Computed values

| crystal | symmetry | method | hole effective mass (harmonic mean over directions) [mₑ] |
|---|---|---|---|
| F4Nb3O8V | Pmm2, No. 25 | DFT-PBEsol | 1.615 |